DFT results

- ordered Hg0.5Zn0.5S0.25Se0.75 (R3m, #160): r2SCAN unit-cell volume (hexagonal axes) 604.3 Å³, number of atoms in the cell 24
- MgC2 (magnesium dicarbide) (P42/mnm, #136): r2SCAN unit-cell volume (6 atoms) 76.44 Å³
- Ge1 Te3 Y1 (R-3, #148): r2SCAN+rVV10 unit-cell volume (hexagonal axes, 30 atoms) 1008 Å³, volume per atom 33.59 Å³
- Cu1 Ge2 La1 (Cmcm, #63): r2SCAN unit-cell volume (16 atoms) 322.1 Å³, volume per atom 20.13 Å³
- Ba2 Cu6 P5 (I4/mmm, #139): r2SCAN+rVV10 unit-cell volume 460.7 Å³, number of atoms in the cell 26
- Fe3 Ga1 Sn2 (P6/mmm, #191): HSE12 unit-cell volume 108.6 Å³, number of atoms in the cell 6
- Ca3Bi2 (tricalcium dibismuthide) (P-3m1, #164): r2SCAN+rVV10 unit-cell volume (Z = 1) 175.0 Å³
- Br1 Cd1 Cl2 Rb1 (Imma, #74): r2SCAN unit-cell volume 591.4 Å³, number of atoms in the cell 20
- AlGa3S6 (P1): B3LYP unit-cell volume 235.0 Å³, number of formula units Z 1
- C5 Hf4 Ta1 (I4/mmm, #139): LDA unit-cell volume 234.6 Å³, number of formula units Z 2
- Ti2ZrC (C2/m): MS-B86bl unit-cell volume (8 atoms) 125.6 Å³
- Re1 S2 Se1 Sn1 Te1 (Cm, #8): rVV10 unit-cell volume (Z = 4) 597.3 Å³